Calculated properties

Formula  Space group  Method  Spread of the superconducting gap over the Fermi surface in r2SCAN [%]  Coherence length without defects in r2SCAN [nm]  London penetration depth without defects in r2SCAN [nm]  Product of λ and the phonons' mean square energy [meV²]  Logarithmic mean energy of the phonons that couple in r2SCAN [meV]
mercury indium telluride HgIn4Te3  P2/c, no. 13  r²SCAN  27  184  98  48  6.5